Ca₄As₂Te (#227) / r²SCAN+rVV10 / average on-site force constant of Ca 77 N/m / average on-site force constant of As 100 N/m / average on-site force constant of Te 61 N/m
Pd₂Pt₄Bi (#12) / r2SCAN / E_f -0.1 eV per atom